Computed values

At the PBEsol level, the Mg-Y-Mn compound Mg₃Y₂Mn (P4/mmm, tetragonal) shows a cell volume of 140.0 Å³ and a number of formula units Z of 1.